Formula  Space group  Functional  Lowest optical phonon frequency at Γ (imaginary shown as negative) [cm^-1]
ZnSiO3  P-1, no. 2  HSE06 hybrid DFT  82.18
Zr3S2Se2Te2  P3m1, no. 156  rVV10  19.30